Calculated properties

Ba3Te4O11 (P-1, No. 2), at a temperature of 300 K by r2SCAN → phonon thermal conductivity 0.77 W/m-K, isotopically pure κph 0.77 W/m-K, lattice thermal conductivity at a grain size of 100 nm 0.70 W/m-K, thermal diffusivity due to phonons 0.43 mm²/s, CV 1.81 MJ/(m³ K), mode-heat-capacity-weighted average anharmonic linewidth as a percentage of frequency 5.2
magnesium vanadium oxide (MgVO3) (Cmcm, No. 63) by r2SCAN → crystal density 2.96 g/cm^3, energy relative to the most stable decomposition products -4 meV atom⁻¹, atomization energy per atom 5.79 eV per atom
intermetallic PtBe (P4/mmm, No. 123) by r2SCAN → shear modulus 95 GPa, modulus of elasticity in tension 250 GPa
intermetallic NbIr2Co (P4/mmm, No. 123) by r2SCAN (remark: without LO-TO splitting) → highest-frequency Γ mode without LO–TO splitting 209 cm-1
intermetallic CaZn6Ga2 (P4/mmm, No. 123) by r2SCAN → shear modulus 37.0 GPa, modulus of elasticity in tension 95.1 GPa, Poisson's ratio σ 0.29, crystal density 6.32 g/cm^3, bulk modulus under hydrostatic loading 73.7 GPa, A^U 0.79
hafnium oxide (Hf2O) (P-31m, No. 162) by r2SCAN → crystal density 13.53 g/cm^3, energy relative to the most stable decomposition products 34 meV atom⁻¹, atomization energy per atom 7.09 eV per atom, N(EF) 0.23 per eV per atom
PbCN2 (Pnma, No. 62), negative charge carriers (e⁻) by HSE06 with spin–orbit coupling → S at carrier concentration 1e+18 cm⁻³ and T = 900 K -630 uV/K, S at carrier concentration 1e+19 cm⁻³ and T = 900 K -432 uV/K, S at carrier concentration 1e+20 cm⁻³ and T = 900 K -239 uV/K, S at carrier concentration 1e+21 cm⁻³ and T = 900 K -77 uV/K
La2Ru2Si2C (C2/m) by r2SCAN → CIELAB lightness L* 73, CIE 1976 a* coordinate -2, CIELAB yellow-blue coordinate b* 2, C* 2